We ran PBEsol on Ir4RhAl5 [P4/m] and found that its cell volume is 133.1 Å³ and its number of atoms in the cell is 10.
When PbHg3SSe3 [P3m1] is calculated with PET-OMAD-S (machine-learned potential), the cell volume V is 239.8 Å³ and the number of formula units Z is 1.
When BaPb2Zr3O9 [C2] is calculated with HSE06, the unit cell volume is 441.1 Å³, the number of atoms in the cell is 30 and the volume per atom is 14.70 Å³.
We ran vdW-DF3-opt1 on Ga2AlBAs4 [P3m1] and found that its cell volume is 165.1 Å³ and its number of formula units Z is 1.